Calculated properties

r2SCAN gives TaCo2Ni (space group R-3m) a unit-cell volume (hexagonal axes) of 426.2 Å³ and a number of atoms in the cell of 36.
PET-OMat-S (machine-learned potential) gives the Mg-Cu compound Mg2Cu (space group #194) a unit-cell volume of 105.4 Å³, a number of atoms in the cell of 6 and a volume per atom of 17.56 Å³.
PET-OMat-S (machine-learned potential) predicts that the Co-Ag-Ir-Al compound Co6AgIrAl8 (space group #221) has a unit-cell volume (16 atoms) of 200.7 Å³.
LDA gives BSc3N4 (space group #44) a unit-cell volume (16 atoms) of 188.1 Å³.
r2SCAN+rVV10 predicts that CrWSi4N8 (space group P-6m2) has a unit-cell volume of 139.3 Å³ and a number of atoms in the cell of 14.
SevenNet-0 (machine-learned potential) predicts that scandium platinum aluminum silicide (Sc2PtAl4Si2) (space group #139) has a unit-cell volume (Z = 2) of 316.4 Å³.
BEEF-vdW predicts that zirconium hafnium tin telluride (ZrHfSnTe6) (space group #156) has a unit-cell volume of 301.0 Å³ and a number of formula units Z of 1.
PBEsol predicts that the Ho-Fe-Cu compound HoFe3Cu2 (space group #191) has a unit-cell volume (Z = 1) of 82.41 Å³.
PBEsol predicts that Mg2YN (space group R-3m) has a unit-cell volume (hexagonal axes, Z = 3) of 224.7 Å³.
r2SCAN gives Zr4CrC2N3 (space group #139) a unit-cell volume of 240.8 Å³ and a number of atoms in the cell of 20.
PBE gives cadmium lithium germanide (Cd2LiGe) (space group #216) a unit-cell volume (16 atoms) of 320.4 Å³.
PET-OMat-S (machine-learned potential) gives BaSrMgWO6 (space group #216) a unit-cell volume of 537.4 Å³ and a number of formula units Z of 4.
PET-OMat-S (machine-learned potential) predicts that strontium aluminum iron oxide (Sr2AlFeO6) (space group #225) (remark: not the ground state) has a unit-cell volume (Z = 4) of 463.6 Å³.
PBE+D3(BJ) predicts that Ge2SSe3 (space group P3m1) has a unit-cell volume of 129.4 Å³ and a number of formula units Z of 1.
PBE predicts that Ni2GeSi (space group #11) has a unit-cell volume of 103.9 Å³, a number of formula units Z of 2 and a volume per atom of 12.98 Å³.
PBEsol gives Ti2BTe (space group R-3m) a unit-cell volume (hexagonal axes) of 189.4 Å³ and a number of atoms in the cell of 12.
LDA predicts that InBP2 (space group R3m) has a unit-cell volume (hexagonal axes, 12 atoms) of 212.9 Å³.
r2SCAN gives Be2SiSe4 (space group #121) a unit-cell volume (14 atoms) of 283.6 Å³.
r2SCAN+rVV10 gives HgGeSe (space group #156) a unit-cell volume (3 atoms) of 81.96 Å³ and a volume per atom of 27.32 Å³.
r2SCAN+rVV10 gives GaBN2 (space group P-6m2) a unit-cell volume (Z = 1) of 50.02 Å³.
PBE gives copper gallium fluoride (CuGaF6) (space group #14) a unit-cell volume of 196.6 Å³, a number of atoms in the cell of 16 and a volume per atom of 12.29 Å³.
r2SCAN predicts that FePa4O10 (space group I4/m) has a unit-cell volume of 386.7 Å³, a number of atoms in the cell of 30 and a volume per atom of 12.89 Å³.
GFN1-xTB (tight binding) predicts that Al6As5Sb (space group #21) has a unit-cell volume (24 atoms) of 534.4 Å³.
PET-OMat-S+D3(BJ) (machine-learned potential) predicts that orthorhombic BaH2 has a unit-cell volume of 217.0 Å³ and a number of atoms in the cell of 12.
HSE06 gives rubidium lutetium tungsten oxide (RbLuW2O8) (space group #164) a unit-cell volume of 242.5 Å³ and a number of formula units Z of 1.
r2SCAN predicts that aluminum indium gallium oxide (AlIn2GaO6) (space group #146) has a unit-cell volume (hexagonal axes, 30 atoms) of 326.2 Å³ and a volume per atom of 10.87 Å³.
PET-OMAD-S (machine-learned potential) predicts that magnesium lead sulfide (MgPbS2) (space group #123) has a unit-cell volume (4 atoms) of 88.83 Å³ and a volume per atom of 22.21 Å³.
HSE06 gives Cs4Ag2PBi (space group Amm2) a unit-cell volume of 649.7 Å³, a number of atoms in the cell of 16 and a volume per atom of 40.60 Å³.
r2SCAN predicts that WSb6O12 (space group #148) has a unit-cell volume (hexagonal axes, Z = 3) of 943.9 Å³.
HSE06 gives SrBiFeNbO6 (space group #146) a unit-cell volume (hexagonal axes) of 399.9 Å³ and a number of atoms in the cell of 30.
r2SCAN gives the Zr-Zn-Ga compound ZrZn2Ga (space group #225) a unit-cell volume of 264.9 Å³ and a number of atoms in the cell of 16.
LDA predicts that Cu2ClBr (space group Pmc21) has a unit-cell volume of 156.8 Å³, a number of formula units Z of 2 and a volume per atom of 19.60 Å³.